Calculated properties

With r²SCAN with HSE06 band edges, we obtain for an O vacancy (VO) in NaPbB₅O₉ (P2₁/c, #14) (at (0.43, 0.63, 0.73) on a 4e lattice site) (remark: further charges may be stable) a transition level (+2/0) above Ev of 3.31 eV and a transition level (+2/0) below Ec of 2.64 eV.

With r²SCAN+rVV10 with HSE06 band edges, we obtain for Al incorporated on the Zn sublattice (AlZn) in Zn₂SnSe₄ (I-4, #82) (2c site (0, 0.5, 0.25)) a donor level (+1/0) above Ev of 1.75 eV and a donor level (+1/0) below Ec of 0.02 eV.

Calculations on the Al–vacancy complex (AlSc–VSc) in C-type Sc₂O₃ with r²SCAN (remark: the host may rearrange around Al_Sc–v_Sc(+1)) yield a donor level (+1/0) above Ev of 0.32 eV.

Calculations on a native O interstitial (Oᵢ) in ScTaO₄ (Pnc2, #30) with r²SCAN with HSE06 band edges (remark: further charges may be stable) yield a transition level (+2/0) above Ev of 1.16 eV, a transition level (+2/0) below Ec of 4.08 eV, a transition level (0/-2) above Ev of 2.55 eV and a transition level (0/-2) below Ec of 2.69 eV.

Calculations on interstitial H (Hᵢ) in ordered Cd₀.₅Zn₀.₅Se (Pmn2₁, #31) with DD-RSH-CAM yield a transition level (+1/-1) above Ev of 1.79 eV and a transition level (+1/-1) below Ec of 0.62 eV.

With DD-RSH-CAM, we obtain for S incorporated on the Cl sublattice (SCl) in ordered MgBr₀.₅Cl₁.₅ (R-3m, #166) (remark: further charges may be stable) a transition level (+3/+1) above Ev of 1.86 eV, a transition level (+3/+1) below Ec of 6.56 eV, a donor level (+1/0) above Ev of 2.36 eV, a donor level (+1/0) below Ec of 6.06 eV, an acceptor level (0/-1) above Ev of 3.71 eV and an acceptor level (0/-1) below Ec of 4.70 eV.

With HSE, we obtain for N incorporated on the O sublattice (NO) in RbBiCr₄O₁₄ (P2₁/c, #14) (at (0.31, 0.1, 0.8) on a 4e lattice site) (remark: further charges may be stable) a triple donor level (+3/+2) above Ev of 1.52 eV, a triple donor level (+3/+2) below Ec of 1.91 eV, a double donor level (+2/+1) above Ev of 1.63 eV, a double donor level (+2/+1) below Ec of 1.79 eV, a donor level (+1/0) above Ev of 1.80 eV and a donor level (+1/0) below Ec of 1.63 eV.

Calculations on the C–Hf complex (CN–HfSi) in β-Si₃N₄ (P6₃/m, #176) with r²SCAN (remark: some electrons of C_N–Hf_Si(-2) may be the host's own) yield a double acceptor level (-1/-2) above Ev of 4.71 eV.